Mg₄B₂O₃ (space group P3̄m1, No. 164)
functional: r²SCAN
width of the transparency window above the lowest plasmon: 0.35 eV
bandwidth of hyperbolic dispersion: 0.78 eV
C* value in CIELAB colour space: 9
color coordinate L*: 57
CIELAB a*: -9
CIE 1976 colour parameter b*: -3